Computed values

r2SCAN run on TeZr2 [C2/m] finished: electronic density of states N(EF) with SO coupling = 0.49 per eV per atom
r2SCAN run on ScNiPt6 [P4/mmm] finished: electronic density of states N(EF) with SO coupling = 0.90 per eV per atom, E_coh with spin-orbit coupling = 5.50 eV atom⁻¹
r²SCAN+rVV10 run on Hf3Te2 [I4/mmm] finished: electronic density of states N(EF) with SO coupling = 0.38 per eV per atom
r²SCAN+rVV10 run on BiGaSn [I4mm] finished: electronic density of states N(EF) with SO coupling = 0.47 per eV per atom
r2SCAN run on SmPt2Ge2 [P4/nmm] finished: electronic density of states N(EF) with SO coupling = 0.49 per eV per atom
r2SCAN run on BiCa2Pt2 [C2/c] finished: electronic density of states N(EF) with SO coupling = 0.41 per eV per atom
r2SCAN run on Ca2Au3Al [Fmmm] finished: electronic density of states N(EF) with SO coupling = 0.55 per eV per atom
r2SCAN run on Ag5AuMg2 [Pbam] finished: electronic density of states N(EF) with SO coupling = 0.30 per eV per atom
r2SCAN run on Ta6Ti2W [P-3m1] finished: electronic density of states N(EF) with SO coupling = 1.17 per eV per atom, E_coh with spin-orbit coupling = 6.87 eV atom⁻¹
r²SCAN+rVV10 run on AgBa2CuSb2 [P-6m2] finished: electronic density of states N(EF) with SO coupling = 0.017 per eV per atom
r2SCAN run on PdRhSbSnSr [P4/nmm] finished: electronic density of states N(EF) with SO coupling = 0.65 per eV per atom
r²SCAN+rVV10 run on 1T-TaTe2 [P-3m1] finished: electronic density of states N(EF) with SO coupling = 0.60 per eV per atom
r2SCAN run on IrLa2NiZn4 [Amm2] finished: electronic density of states N(EF) with SO coupling = 0.47 per eV per atom, E_coh with spin-orbit coupling = 3.54 eV atom⁻¹
r2SCAN run on MgPd4Sb2Sr [R-3m] finished: electronic density of states N(EF) with SO coupling = 0.40 per eV per atom
r2SCAN run on Fe4V3WZr4 [Amm2] finished: electronic density of states N(EF) with SO coupling = 0.73 per eV per atom, E_coh with spin-orbit coupling = 5.29 eV atom⁻¹
r2SCAN run on MnTa2V3 [R-3m] finished: electronic density of states N(EF) with SO coupling = 0.40 per eV per atom, E_coh with spin-orbit coupling = 5.55 eV atom⁻¹